Computed values

PBE predicts that zinc-blende gallium monoarsenide (remark: doubtful) has a volume of the unit cell (Z = 4) of 189.6 Å³. OFR2 predicts that In2AsAl2P5 (space group I-4m2) has a volume of the unit cell of 450.2 Å³ and a number of formula units Z of 2. HSE06 gives Ta2Mn2Ir3Rh (space group Fmmm) a volume of the unit cell of 480.2 Å³ and a number of atoms in the cell of 32. MACE-MPA-0 (machine-learned potential) gives dibismuth tetroxide (space group I4_1/amd, #141) a volume of the unit cell (12 atoms) of 215.9 Å³. PBEsol gives CdGa4Sb4S (space group R3m, #160) a volume of the unit cell (hexagonal axes, Z = 3) of 835.2 Å³. r2SCAN+rVV10 gives calcium monocarbide (space group C2/m, #12) a volume of the unit cell of 177.8 Å³ and a number of formula units Z of 4. PBEsol predicts that the niobium titanium carbide Nb3TiC4 (space group Cmmm, #65) has a volume of the unit cell (Z = 2) of 172.0 Å³. r2SCAN predicts that pentalithium gallate (space group P2/m, #10) has a volume of the unit cell (10 atoms) of 81.61 Å³. r2SCAN+D3(BJ) predicts that Ba2Pt4AsP (space group F222, #22) has a volume of the unit cell of 851.1 Å³, a number of formula units Z of 4 and a volume per atom of 26.60 Å³. PBEsol+D3(BJ) gives the Zn-Sn compound ZnSn (space group P-6m2, #187) a volume of the unit cell of 40.74 Å³ and a number of formula units Z of 1. r2SCAN+rVV10 gives zinc monoantimonide (space group P6_3/mmc, #194) a volume of the unit cell of 221.0 Å³ and a number of atoms in the cell of 8. PET-OMat-S (machine-learned potential) gives germanium ditelluride (space group Pa-3, #205) a volume of the unit cell (12 atoms) of 377.6 Å³. PBEsol predicts that the gallium aluminum arsenide Ga3Al4As7 (space group I-4m2, #119) has a volume of the unit cell of 637.5 Å³ and a number of formula units Z of 2. PBEsol predicts that the zirconium titanium zinc nitride ZrTiZnN (space group P2/m, #10) has a volume of the unit cell of 114.8 Å³ and a number of atoms in the cell of 8. r2SCAN+rVV10 gives Cd3TeO6 (space group P21/c) a volume of the unit cell of 248.2 Å³ and a number of atoms in the cell of 20. r2SCAN predicts that SnSi4Ge4C (space group Cm, #8) has a volume of the unit cell of 398.5 Å³, a number of formula units Z of 2 and a volume per atom of 19.92 Å³.